C4H8Cl3MoO2 (P-1) | r2SCAN+rVV10 | 4d-projected electron count per Mo site in the occupied bands 3.9 | DOS-weighted average of E − E_VBM over occupied Mo 4d states -4.38 eV | 1s-projected electron count per H site in the occupied bands 0.7 | DOS-weighted average of E − E_VBM over occupied H 1s states -5.51 eV | 2p-projected electron count per C site in the occupied bands 2.9 | DOS-weighted average of E − E_VBM over occupied C 2p states -5.13 eV